DFT results

- rhombohedral CrCl3 (space group R-3), u: 7.1, double counting: following, kelvin: 600: PBEsol+DMFT at 600 K with U = 7.1 eV magnetic ions' share of the states at the poorer edge of the gap by DMFT, taken as 0 if there is no gap or a wide band sets it 65 %
- V2Ni3Si (space group R-3m), double counting: fixed, kelvin: 600: PBEsol+DMFT at 600 K with a fixed double counting magnetic ions' share of the states at the poorer edge of the gap by DMFT, taken as 0 if there is no gap or a wide band sets it 0.0 %
- Mn7O8 (space group Fm-3m), double counting: following, kelvin: 600: PBEsol+DMFT at 600 K magnetic ions' share of the states at the poorer edge of the gap by DMFT, taken as 0 if there is no gap or a wide band sets it 6 %
- ordered Zr₀.₅Ti₀.₅CrGe (space group P6̄2m), double counting: fixed, kelvin: 600: PBEsol+DMFT at 600 K with a fixed double counting magnetic ions' share of the states at the poorer edge of the gap by DMFT, taken as 0 if there is no gap or a wide band sets it 0.0 %
- Mg2MnO3 (space group I4/mmm), double counting: following, kelvin: 600: PBEsol+DMFT at 600 K magnetic ions' share of the states at the poorer edge of the gap by DMFT, taken as 0 if there is no gap or a wide band sets it 0.0 %
- RuFeNa₂O₄ (space group P2/m), u: 7.0, double counting: following, kelvin: 600: PBEsol+DMFT at 600 K with U = 7 eV magnetic ions' share of the states at the poorer edge of the gap by DMFT, taken as 0 if there is no gap or a wide band sets it 73 %
- γ′-GaNi₃, u: 6.8, j: 0.88, double counting: fixed, kelvin: 600: PBEsol+DMFT at 600 K with U = 6.8 eV, J = 0.88 eV and a fixed double counting magnetic ions' share of the states at the poorer edge of the gap by DMFT, taken as 0 if there is no gap or a wide band sets it 0.0 %
- 4H-MnSrO₃, double counting: following, kelvin: 600: PBEsol+DMFT at 600 K magnetic ions' share of the states at the poorer edge of the gap by DMFT, taken as 0 if there is no gap or a wide band sets it 61 %
- Mo₂O₃ (space group R3̄c), u: 4.6, j: 0.75, double counting: following, kelvin: 600: PBEsol+DMFT at 600 K with U = 4.6 eV and J = 0.75 eV magnetic ions' share of the states at the poorer edge of the gap by DMFT, taken as 0 if there is no gap or a wide band sets it 84 %
- MnSO₄ (space group I4₁/amd), double counting: following, kelvin: 600: PBEsol+DMFT at 600 K magnetic ions' share of the states at the poorer edge of the gap by DMFT, taken as 0 if there is no gap or a wide band sets it 0.0 %, mean lasting moment of the Mn atoms by DMFT 4.9 μB
- OsCrBa₂O₆ (space group P6₃mc), double counting: following, kelvin: 600: PBEsol+DMFT at 600 K magnetic ions' share of the states at the poorer edge of the gap by DMFT, taken as 0 if there is no gap or a wide band sets it 0.0 %
- MnSeO₃ (space group R3̄), double counting: following, kelvin: 600: PBEsol+DMFT at 600 K magnetic ions' share of the states at the poorer edge of the gap by DMFT, taken as 0 if there is no gap or a wide band sets it 3 %, mean lasting moment of the Mn atoms by DMFT 4.8 μB